Computed values

Calculations on Ba6Te3SCl2 [C2/m] with r²SCAN+rVV10 yield a mean Bader charge (Ba) of 1.32 e, a mean Bader charge (Te) of -1.49 e, a mean Bader charge (S) of -1.57 e and a mean Bader charge (Cl) of -0.94 e.
With r²SCAN, we obtain for TaNi2Ir [Cmcm] a mean Bader charge (Ta) of 1.56 e, a mean Bader charge (Ni) of -0.23 e and a mean Bader charge (Ir) of -1.11 e.
With r²SCAN, we obtain for Al3 F12 K2 Tl1 [R-3m, #166] a mean Bader charge (K) of 0.93 e, a mean Bader charge (Tl) of 0.89 e, a mean Bader charge (Al) of 2.64 e and a mean Bader charge (F) of -0.89 e.
Calculations on B2 ZrZn with r²SCAN yield a mean Bader charge (Zr) of 1.10 e and a mean Bader charge (Zn) of -1.10 e.
With r²SCAN+rVV10, we obtain for Ag1 Pa1 S4 Sr1 [Imma, #74] a mean Bader charge (Ag) of 0.46 e, a mean Bader charge (Sr) of 1.54 e, a mean Bader charge (Pa) of 2.35 e and a mean Bader charge (S) of -1.09 e.
With r²SCAN+rVV10, we obtain for In1 Sc1 Te3 Zn1 [Cmcm, #63] a mean Bader charge (Zn) of 0.49 e, a mean Bader charge (Sc) of 1.69 e, a mean Bader charge (In) of 0.60 e and a mean Bader charge (Te) of -0.92 e.
With r²SCAN, we obtain for Ba2 Ge4 Pt3 Rh1 [P-4m2, #115] a mean Bader charge (Ba) of 1.29 e, a mean Bader charge (Rh) of -0.48 e, a mean Bader charge (Pt) of -1.04 e and a mean Bader charge (Ge) of 0.25 e.
With r²SCAN, we obtain for F1 Lu1 O10 Rb2 Si4 [P21/m, #11] a mean Bader charge (Rb) of 0.89 e, a mean Bader charge (Lu) of 2.32 e, a mean Bader charge (Si) of 3.34 e, a mean Bader charge (O) of -1.66 e and a mean Bader charge (F) of -0.82 e.
Calculations on La2CrPdAs2O2 [P-4m2] with r²SCAN yield a mean Bader charge (La) of 2.01 e, a mean Bader charge (Cr) of 0.91 e, a mean Bader charge (Pd) of -0.42 e, a mean Bader charge (As) of -0.90 e and a mean Bader charge (O) of -1.35 e.
With r²SCAN+rVV10, we obtain for Ag1 Cl6 Cu1 [P-1, #2] a mean Bader charge (Ag) of 0.81 e, a mean Bader charge (Cu) of 0.99 e and a mean Bader charge (Cl) of -0.30 e.
Calculations on Ag1 Cl3 Cs1 Rb1 [P21/m, #11] with r²SCAN+rVV10 yield a mean Bader charge (Cs) of 0.86 e, a mean Bader charge (Rb) of 0.85 e, a mean Bader charge (Ag) of 0.52 e and a mean Bader charge (Cl) of -0.75 e.
With r²SCAN, we obtain for CuAg6Zn5 [Immm] a mean Bader charge (Cu) of 0.06 e, a mean Bader charge (Ag) of -0.25 e and a mean Bader charge (Zn) of 0.29 e.
Calculations on Fe2Al5 [P63/mmc] with r²SCAN yield a mean Bader charge (Fe) of -3.22 e and a mean Bader charge (Al) of 1.29 e.
Calculations on C11H11N3O2S [P-1, #2] with r²SCAN+rVV10 yield a mean Bader charge (C) of 0.22 e, a mean Bader charge (H) of 0.12 e, a mean Bader charge (O) of -1.38 e, a mean Bader charge (N) of -1.36 e and a mean Bader charge (S) of 3.19 e.
With r²SCAN, we obtain for Co3 Sc2 [Immm, #71] a mean Bader charge (Sc) of 1.49 e and a mean Bader charge (Co) of -1.00 e.
With r²SCAN, we obtain for Al8 Co2 Yb1 [Pbam, #55] a mean Bader charge (Yb) of 1.26 e, a mean Bader charge (Co) of -4.58 e and a mean Bader charge (Al) of 0.99 e.
With r²SCAN, we obtain for Ge1 Y1 Zn2 [P4/mmm, #123] a mean Bader charge (Y) of 1.53 e, a mean Bader charge (Zn) of -0.26 e and a mean Bader charge (Ge) of -1.00 e.
With r²SCAN, we obtain for B4 Nd1 Ru4 [I41/acd, #142] a mean Bader charge (Nd) of 1.63 e, a mean Bader charge (Ru) of -0.15 e and a mean Bader charge (B) of -0.25 e.
With r²SCAN, we obtain for Pd2PtGa8 [C2/m] a mean Bader charge (Pd) of -0.72 e, a mean Bader charge (Pt) of -1.27 e and a mean Bader charge (Ga) of 0.34 e.
With r²SCAN, we obtain for Al2 La3 Sn4 [C2/m, #12] a mean Bader charge (La) of 1.32 e, a mean Bader charge (Al) of 0.75 e and a mean Bader charge (Sn) of -1.36 e.
Calculations on Mn(SO2)2(AsF6)2 [Fdd2] with r²SCAN+U yield a mean Bader charge (Mn) of 1.71 e, a mean Bader charge (As) of 3.27 e, a mean Bader charge (S) of 2.54 e, a mean Bader charge (O) of -1.24 e and a mean Bader charge (F) of -0.70 e.
With r²SCAN, we obtain for Ca1 Pt7 Si2 Sr2 [R-3m, #166] a mean Bader charge (Sr) of 1.38 e, a mean Bader charge (Ca) of 1.47 e, a mean Bader charge (Pt) of -1.04 e and a mean Bader charge (Si) of 1.52 e.
Calculations on Ga2 Li1 O6 Sb1 [C2/c, #15] with r²SCAN yield a mean Bader charge (Li) of 0.91 e, a mean Bader charge (Ga) of 1.96 e, a mean Bader charge (Sb) of 3.11 e and a mean Bader charge (O) of -1.32 e.
With r²SCAN+rVV10, we obtain for Li3PaNp2Te6 [C2/m] a mean Bader charge (Li) of 0.91 e, a mean Bader charge (Pa) of 1.81 e, a mean Bader charge (Np) of 1.59 e and a mean Bader charge (Te) of -1.28 e.
With r²SCAN, we obtain for Bi1 I5 K2 O15 [Aem2, #39] a mean Bader charge (K) of 0.89 e, a mean Bader charge (Bi) of 2.14 e, a mean Bader charge (I) of 2.69 e and a mean Bader charge (O) of -1.16 e.
With r²SCAN, we obtain for Ba1 Rh4 Sn2 Sr1 [P-6m2, #187] a mean Bader charge (Ba) of 1.27 e, a mean Bader charge (Sr) of 1.41 e, a mean Bader charge (Rh) of -0.76 e and a mean Bader charge (Sn) of 0.18 e.
Calculations on AgSbSe2 (silver antimony selenide) [Pnma, #62] with r²SCAN+rVV10 yield a mean Bader charge (Ag) of 0.35 e, a mean Bader charge (Sb) of 0.97 e and a mean Bader charge (Se) of -0.66 e.
Calculations on gamma-MnS [P63mc] with r²SCAN yield a mean Bader charge (Mn) of 1.23 e and a mean Bader charge (S) of -1.23 e.
Calculations on Ba2PdAu4Ge3 [P-4m2] with r²SCAN yield a mean Bader charge (Ba) of 1.34 e, a mean Bader charge (Pd) of -0.27 e, a mean Bader charge (Au) of -0.70 e and a mean Bader charge (Ge) of 0.13 e.
With r²SCAN+rVV10, we obtain for Ba2Sb3 [Immm] a mean Bader charge (Ba) of 1.27 e and a mean Bader charge (Sb) of -0.85 e.
Calculations on C14H13BrHgI2N4 [P-1] with r²SCAN+rVV10 yield a mean Bader charge (Hg) of 0.65 e, a mean Bader charge (C) of 0.31 e, a mean Bader charge (N) of -1.31 e, a mean Bader charge (H) of 0.10 e, a mean Bader charge (I) of -0.41 e and a mean Bader charge (Br) of -0.09 e.
Calculations on Sc1 Y3 [Imm2, #44] with r²SCAN yield a mean Bader charge (Sc) of -0.36 e.